Calculated properties

Within MACE-MPA-0 (machine-learned potential), trigonal ScInSe₂O₈ [P3̄m1, no. 164] is found to have a volume of the unit cell of 215.1 Å³ and a number of atoms in the cell of 12. Ti4Co3Ni5Sn4 [P-43m] was studied in DFT-PBE, where its unit cell volume (16 atoms) equals 227.3 Å³. Within DFT-r2SCAN, tetragonal SrPd₂Ge₂ [I4/mmm, no. 139] is found to have a unit cell volume (10 atoms) of 199.4 Å³. Within DFT-r2SCAN, tetragonal CaZnSn₂P₄ [I4̄, no. 82] is found to have a conventional cell volume of 412.2 Å³ and a number of formula units Z of 2. Within DFT-r2SCAN, hexagonal ZrNiPd₂ [P6₃/mmc, no. 194] is found to have a cell volume V of 721.4 Å³ and a number of formula units Z of 12. B2 MgPd was studied in DFT-PBEsol, where its unit cell volume equals 31.10 Å³ and its number of formula units Z equals 1. Within DFT-r2SCAN, Bi3In5S12 [C2/m] is found to have a conventional cell volume of 1882 Å³, a number of formula units Z of 4 and a volume per atom of 23.52 Å³. tetragonal Sc₂MnAlO₆ [P4/mmm, no. 123] was studied in PET-OMat-S (machine-learned potential), where its cell volume V equals 102.7 Å³ and its number of formula units Z equals 1. Ga2BSbAs2 [P3m1] was studied in PET-OMAD-S (machine-learned potential), where its unit cell volume (6 atoms) equals 126.2 Å³. Within DFT (LDA), tetragonal PdIn₂ [I4/mcm, no. 140] is found to have a conventional cell volume of 233.6 Å³ and a number of atoms in the cell of 12. Within DFT-r2SCAN, Ce3Al [P63/mmc] is found to have a unit cell volume of 211.9 Å³, a number of atoms in the cell of 8 and a volume per atom of 26.49 Å³. Within r2SCAN+U+rVV10, trigonal RbBaCrCl₆ [P3̄1c, no. 163] is found to have a volume of the unit cell of 556.0 Å³, a number of atoms in the cell of 18 and a volume per atom of 30.89 Å³.